Simulation summary

We ran PET-OMat-S (machine-learned potential) on Cd3ZnSeTe3 (P3m1) and found that its volume of the unit cell is 263.9 Å³, its number of formula units Z is 1 and its volume per atom is 32.99 Å³.

When (H₃O)NO₃ (nitric acid monohydrate) (R-3) is calculated with r2SCAN+rVV10, the volume of the unit cell (hexagonal axes) is 430.1 Å³ and the number of atoms in the cell is 48.

We ran r2SCAN+D3(BJ)-ATM on MgCd₅Te₆ (Cm) and found that its volume of the unit cell (24 atoms) is 827.8 Å³.

When Mg₅SeS₄ (R-3m) is calculated with HSE06, the volume of the unit cell (hexagonal axes) is 543.0 Å³, the number of formula units Z is 3 and the volume per atom is 18.10 Å³.

When La₂ScAlO₆ (R-3) is calculated with PET-OMat-S (machine-learned potential), the volume of the unit cell (hexagonal axes, 30 atoms) is 369.4 Å³.

We ran r2SCAN on ScZrZn₂Ga₂ (P-3m1) and found that its volume of the unit cell is 102.7 Å³ and its number of formula units Z is 1.

When SnPt₂SSe₅ (Cm) is calculated with PBE+D3(BJ), the volume of the unit cell is 382.7 Å³ and the number of atoms in the cell is 18.

When CrTeSe₄ (P2/m) is calculated with rev-vdW-DF2, the volume of the unit cell (Z = 1) is 140.0 Å³.

When Lu₃Zn₄Si₂ (P-62m) is calculated with r2SCAN+SOC, the volume of the unit cell (Z = 1) is 158.4 Å³.

We ran r2SCAN on Sr₂Pd₆GaAs (R-3m) and found that its volume of the unit cell (hexagonal axes, 30 atoms) is 633.9 Å³.

We ran PET-OMat-S (machine-learned potential) on Pb₃SnSe₄ (C2/m) and found that its volume of the unit cell (16 atoms) is 471.5 Å³ and its volume per atom is 29.47 Å³.

We ran PBEsol on GeSiC₂ (R3m) and found that its volume of the unit cell (hexagonal axes) is 133.3 Å³ and its number of formula units Z is 3.